{"compound": "As1 Te2 Y3", "space_group": "C2/m, no. 12", "method": "r²SCAN+rVV10", "nearest neighbours (Y–As) [Å]": 2.85, "nearest neighbours (Y–Te) [Å]": 3.03}
{"compound": "NdPdTl", "space_group": "P-62m", "method": "DFT (r2SCAN)", "nearest neighbours (Pd–Tl) [Å]": 2.85, "nearest neighbours (Nd–Pd) [Å]": 3.10}
{"compound": "Cu3 Ge1", "space_group": "Pm-3m, no. 221", "method": "DFT (r2SCAN)", "nearest neighbours (Cu–Cu) [Å]": 2.60, "nearest neighbours (Cu–Ge) [Å]": 2.60}
{"compound": "B2 K1 O6 Sr1 Y1", "space_group": "P2₁/m, no. 11", "method": "DFT (r2SCAN)", "nearest neighbours (B–O) [Å]": 1.37, "nearest neighbours (Y–O) [Å]": 2.20, "nearest neighbours (Sr–O) [Å]": 2.67, "nearest neighbours (K–O) [Å]": 2.83}
{"compound": "Br1 S1 Tl3", "space_group": "C2/m, no. 12", "method": "r²SCAN+rVV10", "nearest neighbours (Tl–S) [Å]": 2.85, "nearest neighbours (Tl–Br) [Å]": 3.30}
{"compound": "Mg1 Mo1 N4 Zn2", "space_group": "I-42m, no. 121", "method": "DFT (r2SCAN)", "nearest neighbours (Mo–N) [Å]": 1.86, "nearest neighbours (Zn–N) [Å]": 2.03, "nearest neighbours (Mg–N) [Å]": 2.09}
{"compound": "Cu1 O1 S1 Y1", "space_group": "Pmmn, no. 59", "method": "DFT (r2SCAN)", "nearest neighbours (Y–O) [Å]": 2.21, "nearest neighbours (Cu–S) [Å]": 2.37}
{"compound": "KCm2F8", "space_group": "C2/m", "method": "DFT (r2SCAN)", "nearest neighbours (Cm–F) [Å]": 2.28, "nearest neighbours (K–F) [Å]": 2.79}
{"compound": "Ir2GaB", "space_group": "Cmcm", "method": "DFT (r2SCAN)", "nearest neighbours (Ir–B) [Å]": 2.18, "nearest neighbours (Ir–Ga) [Å]": 2.68}
{"compound": "Ba2LaCu3O7", "space_group": "Pmmm", "method": "DFT (r2SCAN)", "nearest neighbours (Cu–O) [Å]": 1.84, "nearest neighbours (La–O) [Å]": 2.50, "nearest neighbours (Ba–O) [Å]": 2.77}
{"compound": "Ge1 Pd4 Sr1", "space_group": "C2/m, no. 12", "method": "DFT (r2SCAN)", "nearest neighbours (Pd–Ge) [Å]": 2.42, "nearest neighbours (Sr–Pd) [Å]": 3.05}
{"compound": "Cr3 P1", "space_group": "I-4, no. 82", "method": "DFT (r2SCAN)", "nearest neighbours (Cr–P) [Å]": 2.38}